formula	symmetry	theory	result
AlPdMg	Imma	DFT (r2SCAN)	energy above hull (E_hull) 19 meV atom⁻¹; cohesive energy per atom 3.78 eV per atom; DOS at EF 0.28 per eV per atom; γ_bare 1.95 mJ/(mol K²); density 5.28 g/cm³
MnBeKSe3	Cmcm	DFT (r2SCAN)	energy above hull (E_hull) 23 meV atom⁻¹; cohesive energy per atom 3.60 eV per atom; DOS at EF 0.26 per eV per atom; γ_bare 3.72 mJ/(mol K²); density 4.09 g/cm³
Sn3Zn2Sr2	Cmcm	DFT (r2SCAN)	energy above hull (E_hull) 66 meV atom⁻¹; cohesive energy per atom 2.80 eV per atom; DOS at EF 0.27 per eV per atom; γ_bare 4.55 mJ/(mol K²); density 5.83 g/cm³; DFT+SOC formation energy -0.474 eV per atom
Tl5I5Br	C2/m	r²SCAN+rVV10	energy above hull (E_hull) 67 meV atom⁻¹; cohesive energy per atom 2.50 eV per atom; DOS at EF 0.37 per eV per atom; γ_bare 9.6 mJ/(mol K²); density 6.39 g/cm³; DFT+SOC formation energy -0.572 eV per atom